{"formula": "TaPtCu", "sg": "Imm2", "xc": "r2SCAN meta-GGA", "remark": "metallic, and in good metals electrons carry most of the heat", "K/G": 2.55, "longitudinal wave speed cL [km s⁻¹]": 4.69, "S-wave velocity VS [km s⁻¹]": 2.38, "average speed of sound [km s⁻¹]": 2.67, "θD [K]": 323, "minimal lattice thermal conductivity (k_min) [W/(m·K)]": 0.87}
{"formula": "Ag5 Br2 F5", "sg": "P1̄", "xc": "r2SCAN meta-GGA", "electron effective mass at 10° from the c axis [mₑ]": 1.3, "electron effective mass along an axis tilted 13 degrees from [110] [mₑ]": 4.8, "mn* at 20° to the bc-plane normal [mₑ]": 23}
{"formula": "SrCu2Sn2Bi4", "sg": "P1", "xc": "r2SCAN meta-GGA", "density [g cm⁻³]": 7.95, "E_hull (compound itself excluded from the hull) [meV/atom]": 35, "cohesive energy (E_coh) [eV per atom]": 3.00, "total DOS at the Fermi energy [per eV per atom]": 0.19}
{"formula": "ordered EuI₁.₅Br₀.₅", "sg": "P3m1", "xc": "r²SCAN+rVV10", "Br 4p-band center vs. VBM (occupied states) [eV]": -4.82}
{"formula": "As2 Fr2 Np1 O8", "sg": "I4₁/amd", "xc": "r²SCAN+U", "convex hull distance ΔE_hull [meV/atom]": 0.0, "density [g cm⁻³]": 6.43}
{"formula": "F4 Fe1 Mg1", "sg": "Cmmm", "case": "T/K = 300", "xc": "r²SCAN+U", "κ_lat [W/(m·K)]": 9.2, "lattice thermal conductivity without isotope scattering [W/(m·K)]": 9.2, "κph with boundary scattering for 100 nm grains [W/(m·K)]": 7.5, "thermal diffusivity α (lattice only) [mm²/s]": 3.0, "constant-volume volumetric heat capacity ρc_v [MJ/(m³ K)]": 3.01, "heat-capacity-weighted anharmonic phonon linewidth as a percentage of frequency": 2.4}
{"formula": "I-42d AgAlTe2(103) on I-42d AgGaTe2(103), fit 3", "xc": "r²SCAN+rVV10 with dielectric-dependent hybrid r²SCAN band edges", "remark": "not checked against measurements", "valence band offset (AgAlTe₂ relative to AgGaTe₂) [eV]": -0.36, "conduction band offset (AgAlTe₂ relative to AgGaTe₂) [eV]": 0.77}
{"formula": "As2 Hf6 Mn1", "sg": "P6̄2m", "xc": "r2SCAN meta-GGA", "DOS(EF) (with SOC) [per eV per atom]": 0.47}
{"formula": "Au4 Mg2 Pd3", "sg": "C2/m", "xc": "r2SCAN meta-GGA", "DOS(EF) (with SOC) [per eV per atom]": 0.31}
{"formula": "Cr1 Fr1 Se2(112̄0)", "sg": "R3m", "case": "film thickness 3.9 Å", "xc": "GGA-PBEsol", "magnetic moment per atom [μB per atom]": 0.75}
{"formula": "O6 Pt1 Te1 Zn1", "sg": "P3̄1c", "case": "valence-band holes", "xc": "r²SCAN+SOC", "peak τ-scaled power factor σS²/τ at 300 K [×10¹⁰ W/(m K² s)]": 21, "peak τ-scaled power factor σS²/τ at 600 K [×10¹⁰ W/(m K² s)]": 23, "peak τ-scaled power factor σS²/τ at 900 K [×10¹⁰ W/(m K² s)]": 21}
{"formula": "Ag1 Au2 Ta1", "sg": "R3m", "xc": "r2SCAN meta-GGA", "density of states at the Fermi energy [per eV per atom]": 0.42}
{"formula": "cesium lanthanum sulfate(100)", "sg": "P2₁/c", "case": "Cs-terminated, with 2 O beneath, from the bulk band edges", "xc": "HSE06 hybrid DFT", "surface EA [eV]": -0.83}
{"formula": "cobalt antimonate", "sg": "P3̄1m", "xc": "r²SCAN+U", "separation of the two highest valence bands in the VBM spin channel [eV]": 0.00}
{"formula": "Cl8 Cu2 K1 Mo1", "sg": "P1̄", "xc": "r²SCAN+U+rVV10 shifted to the HSE06 gap", "refractive index extrapolated to infinite wavelength": 2.38, "high-frequency dielectric constant ε∞": 5.68, "index of refraction at 589 nm": 1.81, "long-wavelength birefringence": 0.459, "Δn at 589 nm": 0.339, "direct absorption onset at α = 1 μm⁻¹ [eV]": 0.69}
{"formula": "Fe2 Ir1 Pd1", "sg": "Pmmm", "case": "Mössbauer hyperfine parameters of 193Ir", "xc": "r2SCAN meta-GGA", "Ir isomer shift δ (vs. Ir metal) [mm/s]": 0.61}